formula & space group & method & result \\
\hline
GdHICl & P$\bar{3}$m1, trigonal & r2SCAN+rVV10 & hole effective mass in the ab plane 1.2 m_0; hole eff. mass (c direction) 16 m_0 \\
C$_{16}$H$_{14}$CdO$_{7}$ & P$\bar{1}$, triclinic & r2SCAN+rVV10 & hole mass 3° off the a-axis 21 m_0 \\
C$_{6}$H$_{11}$Cd$_{2}$Cl$_{5}$N$_{2}$O$_{3}$ & P$\bar{1}$, triclinic & r2SCAN+rVV10 & hole effective mass along the a axis 0.71 m_0 \\
C2H14B2N2 & P21/c & r2SCAN+rVV10 & hole mass 5° off the a-axis 4.1 m_0; b-axis hole effective mass 12 m_0; m$_{h}$ at 5° to the (001) plane normal 18 m_0 \\